Calculated properties

BaTm2O4 [Cmcm], Sr on Tm's site
functional: r2SCAN, against HSE06's band edges
remark: 4f levels left out
defect's acceptor level, above the valence-band top: 0.98 eV
defect's deepest level, from the nearer band edge: 0.98 eV

CuZn2AlTe4 [I-42m], vanadium substitutional on Al
functional: r2SCAN, against HSE06's band edges
defect's acceptor level, above the valence-band top: 1.38 eV
defect's deepest level, from the nearer band edge: 0.81 eV